First-principles data

r2SCAN run on Ba3InAlSi2 [Imm2] finished: energy above the hull (EAH) = 31 meV/atom, E_coh per atom = 3.55 eV atom⁻¹, DOS at E_F = 0.39 per eV per atom, bare Sommerfeld coefficient = 6.51 mJ/(mol K²), density = 4.41 g/cm^3
r2SCAN run on FeNi₂Al₃ [P4/mmm] finished: energy above the hull (EAH) = 36 meV/atom, E_coh per atom = 4.64 eV atom⁻¹, DOS at E_F = 0.38 per eV per atom, bare Sommerfeld coefficient = 5.40 mJ/(mol K²), density = 5.96 g/cm^3
r2SCAN run on Sr₂PdGa₇ [P4̄m2] finished: energy above the hull (EAH) = 22 meV/atom, E_coh per atom = 3.30 eV atom⁻¹, DOS at E_F = 0.31 per eV per atom, bare Sommerfeld coefficient = 7.3 mJ/(mol K²), density = 6.23 g/cm^3
r2SCAN run on LaAgSn [P6̄m2] finished: energy above the hull (EAH) = 73 meV/atom, E_coh per atom = 4.00 eV atom⁻¹, DOS at E_F = 0.60 per eV per atom, bare Sommerfeld coefficient = 4.26 mJ/(mol K²), density = 7.56 g/cm^3, ΔE_f with SOC = -0.651 eV atom⁻¹
r2SCAN run on La₄IrSn [P2₁/m] finished: energy above the hull (EAH) = 66 meV/atom, E_coh per atom = 5.03 eV atom⁻¹, DOS at E_F = 0.72 per eV per atom, bare Sommerfeld coefficient = 10.14 mJ/(mol K²), density = 7.35 g/cm^3, ΔE_f with SOC = -0.673 eV atom⁻¹
r2SCAN run on Mg₄Rh₃Ag [I4/mmm] finished: energy above the hull (EAH) = 0.0 meV/atom, E_coh per atom = 3.70 eV atom⁻¹, DOS at E_F = 0.29 per eV per atom, bare Sommerfeld coefficient = 5.44 mJ/(mol K²), density = 6.95 g/cm^3
r2SCAN run on Co₂NiRh₃ [Cmmm] finished: energy above the hull (EAH) = 42 meV/atom, E_coh per atom = 5.05 eV atom⁻¹, DOS at E_F = 0.94 per eV per atom, bare Sommerfeld coefficient = 13.26 mJ/(mol K²), density = 10.65 g/cm^3
r2SCAN run on TbAl [Pbcm] finished: energy above the hull (EAH) = 0.0 meV/atom, DOS at E_F = 0.52 per eV per atom, bare Sommerfeld coefficient = 2.44 mJ/(mol K²), density = 6.59 g/cm^3; vs measured: density = 6.621 g/cm³ (X-ray density)
r2SCAN run on Zr₄GaPN₂ [P6̄m2] finished: energy above the hull (EAH) = 99 meV/atom, E_coh per atom = 6.27 eV atom⁻¹, DOS at E_F = 0.30 per eV per atom, bare Sommerfeld coefficient = 5.68 mJ/(mol K²), density = 6.53 g/cm^3
r2SCAN run on FeNiPdPt [I4̄m2] finished: energy above the hull (EAH) = 37 meV/atom, E_coh per atom = 4.97 eV atom⁻¹, DOS at E_F = 0.93 per eV per atom, bare Sommerfeld coefficient = 8.76 mJ/(mol K²), density = 12.89 g/cm^3, ΔE_f with SOC = -0.193 eV atom⁻¹
r2SCAN run on Zr₆PtBi [Pm3̄] finished: energy above the hull (EAH) = 54 meV/atom, E_coh per atom = 5.71 eV atom⁻¹, DOS at E_F = 0.56 per eV per atom, bare Sommerfeld coefficient = 10.56 mJ/(mol K²), density = 9.20 g/cm^3, ΔE_f with SOC = -0.431 eV atom⁻¹
r²SCAN+U run on La₃NiAl₂O₉ [P321] finished: energy above the hull (EAH) = 11 meV/atom, DOS at E_F = 0.018 per eV per atom, bare Sommerfeld coefficient = 0.6 mJ/(mol K²), density = 6.74 g/cm^3
r2SCAN run on Sr₂Rh₄InGe₃ [P4̄m2] finished: energy above the hull (EAH) = 69 meV/atom, E_coh per atom = 4.66 eV atom⁻¹, DOS at E_F = 0.46 per eV per atom, bare Sommerfeld coefficient = 10.8 mJ/(mol K²), density = 7.86 g/cm^3
r2SCAN run on Mg2Ni6BC [Fm-3m] finished: energy above the hull (EAH) = 70 meV/atom, E_coh per atom = 4.68 eV atom⁻¹, DOS at E_F = 0.81 per eV per atom, bare Sommerfeld coefficient = 19.0 mJ/(mol K²), density = 6.38 g/cm^3
r2SCAN run on Nb₂PdGa [P4/mmm] finished: energy above the hull (EAH) = 93 meV/atom, E_coh per atom = 5.30 eV atom⁻¹, DOS at E_F = 0.62 per eV per atom, bare Sommerfeld coefficient = 5.84 mJ/(mol K²), density = 9.29 g/cm^3
r²SCAN+rVV10 run on La₂YBi₃ [P3̄m1] finished: energy above the hull (EAH) = 5 meV/atom, E_coh per atom = 4.65 eV atom⁻¹, DOS at E_F = 0.10 per eV per atom, bare Sommerfeld coefficient = 1.38 mJ/(mol K²), density = 7.95 g/cm^3, ΔE_f with SOC = -1.233 eV atom⁻¹
r2SCAN run on HoPdSn [P-62m] (remark: 4f levels left out) finished: energy above the hull (EAH) = 0.0 meV/atom, DOS at E_F = 0.32 per eV per atom, bare Sommerfeld coefficient = 2.28 mJ/(mol K²), density = 10.11 g/cm^3, ΔE_f with SOC = -0.988 eV atom⁻¹
r2SCAN run on Ni₂IrZnB [P4/mmm] finished: energy above the hull (EAH) = 111 meV/atom, E_coh per atom = 5.00 eV atom⁻¹, DOS at E_F = 0.13 per eV per atom, bare Sommerfeld coefficient = 1.50 mJ/(mol K²), density = 11 g/cm^3, ΔE_f with SOC = -0.170 eV atom⁻¹
r2SCAN run on VNi₅Rh₂ [Pbam] finished: energy above the hull (EAH) = 42 meV/atom, E_coh per atom = 4.99 eV atom⁻¹, DOS at E_F = 0.75 per eV per atom, bare Sommerfeld coefficient = 14.16 mJ/(mol K²), density = 9.78 g/cm^3
r2SCAN run on CaCu₅P₂ [Immm] finished: energy above the hull (EAH) = 61 meV/atom, E_coh per atom = 3.93 eV atom⁻¹, DOS at E_F = 0.29 per eV per atom, bare Sommerfeld coefficient = 5.44 mJ/(mol K²), density = 6.11 g/cm^3
r²SCAN+U run on Ac₃Cu₂CmO₈ [P4mm] finished: energy above the hull (EAH) = 36 meV/atom, DOS at E_F = 0.20 per eV per atom, bare Sommerfeld coefficient = 0.57 ×10⁻⁴ k_B/K per atom, density = 9.28 g/cm^3, total magnetization = 0.00 μB per formula unit, ΔE_f with SOC = -2.837 eV atom⁻¹
r2SCAN run on 6H-perovskite Ba₃TiIr₂O₉ finished: energy above the hull (EAH) = 0.0 meV/atom, E_coh per atom = 5.75 eV atom⁻¹, DOS at E_F = 0.26 per eV per atom, bare Sommerfeld coefficient = 9.2 mJ/(mol K²), density = 8.16 g/cm^3, ΔE_f with SOC = -2.397 eV atom⁻¹
r2SCAN run on YbCuW2O8 [P2/c] finished: energy above the hull (EAH) = 0.0 meV/atom, E_coh per atom = 6.10 eV atom⁻¹, DOS at E_F = 0.54 per eV per atom, bare Sommerfeld coefficient = 15.4 mJ/(mol K²), density = 8.36 g/cm^3, ΔE_f with SOC = -2.385 eV atom⁻¹
r2SCAN run on Sc₆GeSb₂Te₃ [C2/m] finished: energy above the hull (EAH) = 17 meV/atom, E_coh per atom = 4.56 eV atom⁻¹, DOS at E_F = 0.41 per eV per atom, bare Sommerfeld coefficient = 11.8 mJ/(mol K²), density = 5.39 g/cm^3, ΔE_f with SOC = -1.227 eV atom⁻¹
r²SCAN+rVV10 run on InSn₄Te₅ [R3̄m] finished: energy above the hull (EAH) = 17 meV/atom, E_coh per atom = 3.20 eV atom⁻¹, DOS at E_F = 0.31 per eV per atom, bare Sommerfeld coefficient = 7.2 mJ/(mol K²), density = 6.54 g/cm^3, ΔE_f with SOC = -0.286 eV atom⁻¹
r2SCAN run on Ta2WMo6 [C2/m] finished: energy above the hull (EAH) = 28 meV/atom, E_coh per atom = 6.51 eV atom⁻¹, DOS at E_F = 0.46 per eV per atom, bare Sommerfeld coefficient = 9.72 mJ/(mol K²), density = 12.84 g/cm^3, ΔE_f with SOC = -0.101 eV atom⁻¹
r2SCAN run on Ca₃LaRh₂ [C2/m] finished: energy above the hull (EAH) = 87 meV/atom, E_coh per atom = 3.90 eV atom⁻¹, DOS at E_F = 0.55 per eV per atom, bare Sommerfeld coefficient = 7.80 mJ/(mol K²), density = 4.79 g/cm^3
r2SCAN run on NiIrGa₂ [P4/mmm] finished: energy above the hull (EAH) = 55 meV/atom, E_coh per atom = 4.75 eV atom⁻¹, DOS at E_F = 0.33 per eV per atom, bare Sommerfeld coefficient = 3.12 mJ/(mol K²), density = 12.54 g/cm^3, ΔE_f with SOC = -0.368 eV atom⁻¹
r2SCAN run on Hf₂Zr₃Zn₃ [Immm] finished: energy above the hull (EAH) = 47 meV/atom, E_coh per atom = 4.47 eV atom⁻¹, DOS at E_F = 0.59 per eV per atom, bare Sommerfeld coefficient = 11.12 mJ/(mol K²), density = 8.81 g/cm^3, ΔE_f with SOC = -0.198 eV atom⁻¹
r2SCAN run on YCu₃Au₂ [P6/mmm] finished: energy above the hull (EAH) = 84 meV/atom, E_coh per atom = 4.15 eV atom⁻¹, DOS at E_F = 0.39 per eV per atom, bare Sommerfeld coefficient = 5.46 mJ/(mol K²), density = 11.09 g/cm^3, ΔE_f with SOC = -0.396 eV atom⁻¹
r2SCAN run on Gd2Rh2Pb [Cmmm] finished: energy above the hull (EAH) = 5 meV/atom, E_coh per atom = 5.08 eV atom⁻¹, DOS at E_F = 0.61 per eV per atom, bare Sommerfeld coefficient = 7.20 mJ/(mol K²), density = 10.62 g/cm^3, ΔE_f with SOC = -0.740 eV atom⁻¹
r2SCAN run on Sc6P5 [C2/m] finished: energy above the hull (EAH) = 24 meV/atom, E_coh per atom = 5.28 eV atom⁻¹, DOS at E_F = 0.25 per eV per atom, bare Sommerfeld coefficient = 6.6 mJ/(mol K²), density = 3.19 g/cm^3